Simulation summary

L12 LaPd3 (Pm-3m), -3.6% biaxial strain in the (001) plane by DFT-PBEsol => density of states within about 0.2 eV of the Fermi energy 0.262 states/eV per atom, average Fermi velocity 6.982 10⁵ m/s, Drude plasma energy ħω_p averaged over directions 4.665 eV, ħω_p,ab 4.602 eV, c-axis unscreened plasma energy 4.790 eV, direction-averaged resistivity scaling figure of merit (ρ0λ) 17.82 10⁻¹⁶ Ω m²
calcium cyanamide (#166) by DFT-HSE06 => magnetic moment per atom 0.00 μB/atom
FeW3 (Fm-3m), (110) surface, 8.7 Å film by EAM (force field) => specific surface energy 2.48 J/m²
(100)-oriented C1 Pb1 Ti3 surface (#221) by r²SCAN+rVV10 => specific surface energy 1.72 J/m²